Simulation summary

TiV2Cl6 (space group Pnn2) was studied in r2SCAN+U+rVV10, where its conventional cell volume equals 389.7 Å³ and its number of formula units Z equals 2. Hf1 Lu1 Nb1 O6 (space group Cc) was studied in HSE06, where its cell volume V (36 atoms) equals 419.4 Å³ and its volume per atom equals 11.65 Å³.